Computed values

We ran r2SCAN+rVV10 on the (0001) facet of rhombohedral MgAl$_2$S$_4$ (R-3m) (outermost layer S, subsurface Al) and found that its cleavage energy E$_{cl}$ is 15.3 meV Å⁻² and its mean of the two principal surface stresses (tension positive) is 0.1 N/m.
We ran r2SCAN+rVV10 on the (100) facet of monoclinic InTeCl (P2$_1$/c) (outermost layer TeCl, subsurface In) and found that its cleavage energy E$_{cl}$ is 22.7 meV Å⁻² and its mean of the two principal surface stresses (tension positive) is 0.1 N/m.
We ran r2SCAN+rVV10 on the (010) facet of triclinic Sm(NH$_2$SO$_3$)$_3$·2H$_2$O (P-1) (outermost layer 3 H, subsurface NH$_2$O) (remark: 4f levels left out) and found that its cleavage energy E$_{cl}$ is 32.2 meV Å⁻², its occupied surface-state energy referenced to the valence band top is 0.19 eV, its depth of empty surface states below the conduction band minimum is 0.12 eV and its mean of the two principal surface stresses (tension positive) is 0.1 N/m.